Within HSE06 hybrid DFT, Al4N3As in Pmm2 is found to have a density of states within about 0.2 eV of the Fermi level of 0.088 states/eV per atom.

Sr3OSe2 in #15 was studied in r2SCAN+rVV10, where its energy above hull equals 109 meV/atom, its cohesive energy equals 4.84 eV/atom and its density equals 4.41 g/cm³.

Within r2SCAN with spin–orbit coupling, SiAsS3 in #12 is found to have a undoped conductivity over relaxation time (best conducting, 900 K) of 0.00011 ×10¹⁸ per Ω m s, a undoped conductivity over relaxation time (second, 900 K) of 9.1e-05 ×10¹⁸ per Ω m s and a undoped conductivity over relaxation time (third, 900 K) of 4.2e-05 ×10¹⁸ per Ω m s.

CsK2CeF6 in #146 was studied in r2SCAN+U, where its volume equals 22.4 Å³/atom.